Simulation summary

- Cd3MgS2Se2 (P3m1): DFT-PBE volume of the conventional unit cell 216.2 Å³, number of atoms in the cell 8
- Ti$_6$CrMn$_5$ (No. 65): PET-OMat-S (machine-learned potential) volume of the conventional unit cell 323.8 Å³, number of atoms in the cell 24, volume per atom 13.49 Å³